Simulation summary

Crystal, Space group, System, observed, Theory, Remark, Result
KAu2PSe4, I222, -, -, TPSSh, -, theoretical smallest direct gap 1.924 eV
non-crystalline LaSiO (atomic ratio La:Si:O = 18.2:18.2:63.6), -, "carbon interstitial defect (C_i), site-averaged", -, HSE, this method failed its lab check; a learned potential made the glass, transition level ε(4+/3+) measured from the VBM 3.44 eV; transition level ε(4+/3+) measured down from the CBM 2.39 eV; transition level ε(3+/2+) measured from the VBM 1.32 eV; transition level ε(3+/2+) measured down from the CBM 4.51 eV; transition level ε(2+/+) measured from the VBM 3.65 eV; transition level ε(2+/+) measured down from the CBM 2.19 eV
LiNiSi4O10, P2/c, -, -, r2SCAN+U, -, net magnetic moment μ 0.0 μ_B/atom
BaNiMo2O8, R-3, T = 300 K, -, r2SCAN+U, -, a-axis lattice thermal conductivity 1.9 W m-1 K-1; lattice contribution to the b-axis thermal conductivity 1.9 W m-1 K-1; κph ∥ c 1.3 W m-1 K-1
HfNiSi4, R-3m, -, -, r²SCAN, -, "Drude plasma energy ħω_p averaged over directions 3.501 eV; bare c-axis plasma frequency ωp,c 4.154 eV; (ρλ)_avg over directions 21.39 10⁻¹⁶ Ω m²"
Ca2CdSnN, P4/mmm, -, -, TM, -, cell volume per atom 21 Å³/atom
Ti2Pt3, Cmcm, -, -, EAM (force field), -, cell volume per atom 16 Å³/atom
RbGdZnSe3, Cmcm, -, -, HSE, -, theoretical electronic band gap 3.0 eV
Bi2O3, Pbcn, -, "Bi2O3 (tetragonal): band gap 2.78 eV; Bi2O3 (β, tetragonal, P-421c): band gap 2.58 eV", HSE, -, theoretical Eg (direct) 3.10 eV; theoretical band gap in the presence of spin-orbit coupling 2.87 eV; theoretical minimum direct band gap with spin-orbit coupling 3.01 eV
Al2TeS4, C2/m, -, -, rVV10, -, mh* (harmonic average over directions) 0.958 mₑ; modulus of rigidity (Hill average) 13.27 GPa; VRH Young's modulus 33.05 GPa; Poisson's ratio (Voigt–Reuss–Hill average) 0.245
SiO2(01-11) (P3221)/CuAlTe2(110) (I-42d), -, -, -, r2SCAN+rVV10, -, shortest film–substrate distance 1.72 Å
(001) BaHfN2 surface, P4/nmm, Ba termination above N, -, r²SCAN, -, surface energy γ 0.6 J m⁻²
LaBeB3O7, Pc, -, -, r²SCAN, -, ΔHf -3.0 eV atom⁻¹
ordered Ga0.75Al0.25N, P-43m, gallium vacancy (VGa), -, HSE, further charges may be stable, transition level ε(-/2-) measured from the VBM 2.28 eV; transition level ε(-/2-) measured down from the CBM 1.35 eV; transition level ε(2-/3-) measured from the VBM 2.74 eV; transition level ε(2-/3-) measured down from the CBM 0.89 eV
KLiMgTe2, I-4m2, -, -, r²SCAN, -, theoretical electronic band gap 2.8 eV
CeCoPN, P4/nmm, -, -, r2SCAN+rVV10, the magnetic order is undecided, net magnetic moment μ 0.1 μ_B/atom